Computed values

| Crystal | Symmetry | System | expt. | Method | Remark | Result |
|---|---|---|---|---|---|---|
| NiO2 | P63mc | at 300 K | - | r²SCAN+U+rVV10 | - | lattice thermal conductivity within one 100 nm grain (a) 140 W/(m K); lattice thermal conductivity within one 100 nm grain (b) 140 W/(m K); lattice thermal conductivity within one 100 nm grain (c) 1.7 W/(m K) |
| delafossite YCuO2 | R-3m | Zr dopant on an Y site | - | r²SCAN with HSE06 band edges | - | transition level above valence band (+1/-1) 2.86 eV; transition level below conduction band (+1/-1) 1.06 eV |
| HfWCr4 | F-43m | - | - | DFT-HSE06 | - | density of states within about 0.4 eV of the Fermi level 0.588 states/eV per atom |
| LaBiO4 | C2/c | at a temperature of 300 K | - | DFT-r2SCAN | - | lattice thermal conductivity (a) 5.4 W/(m K); lattice thermal conductivity (b) 3.7 W/(m K); lattice thermal conductivity (c) 4.8 W/(m K) |
| Pb2AlNbO6 | Fm-3m | - | - | DFT (LDA) | - | bulk modulus 200 GPa |
| PdSe2O5 | C2/c | interstitial Cu | - | r²SCAN+rVV10 with HSE06 band edges | further charges may be stable | unpaired electrons (charge +1) 0.00; unpaired electrons (charge 0) 1 |
| mercury telluride | F-43m | - | band gap = 0.0 eV (zincblende, 298 K, zero-gap, direct) | r²SCAN0 | - | calculated smallest direct gap 0.382 eV |
| LaCu2Zn2 | I4/mmm | - | - | DFT-r2SCAN | - | plasma frequency 5.74 eV; rms Fermi velocity 5.94 ×10⁵ m/s; resistivity times mean free path 9.47 ×10⁻¹⁶ Ω m²; lowest plasma frequency 5.28 eV; highest plasma frequency 5.95 eV; resistivity times mean free path along best axis 8.80 ×10⁻¹⁶ Ω m² |
| PbCdUO6 | P312 | - | - | DFT-r2SCAN | - | bulk modulus 155 GPa |
| Tc(SO4)2 | C2/c | - | - | r²SCAN+rVV10 | - | electrons per atom (filled shells, Tc 4d) 4.8; band centre from the valence band top (filled shells, Tc 4d) -2.99 eV; electrons per atom (filled shells, S 3p) 1.3; band centre from the valence band top (filled shells, S 3p) -6.90 eV; electrons per atom (filled shells, O 2p) 4.8; band centre from the valence band top (filled shells, O 2p) -3.75 eV |
| Zr2V2C3N | R-3m | - | - | DFT-r2SCAN | - | elastic constant C33 453.5 GPa; elastic constant C44 189.8 GPa; Poisson's ratio (Hill average) 0.239; longitudinal speed of sound in a polycrystal 8.688 km/s; transverse speed of sound in a polycrystal 5.084 km/s; elastic Debye temperature 760.8 K |
| pyrochlore gadolinium pyrogermanate | - | - | - | DFT-r2SCAN | - | calculated band gap 3.54 eV |